Computed values

Formula  Symmetry  System  Theory  Result
O2 V1  Pa3̄  on the lattice of SnO2  PBEsol+DMFT  largest paramagnetic-state d-shell local moment at long times 1.042 Bohr magnetons; largest instantaneous d-shell moment m_inst 1.566 Bohr magnetons; quasiparticle mass enhancement 1/Z 5.595
Mg1 O3 Pd1  R3̄  -  PBEsol+DMFT  largest paramagnetic-state d-shell local moment at long times 0.029 Bohr magnetons; largest instantaneous d-shell moment m_inst 1.103 Bohr magnetons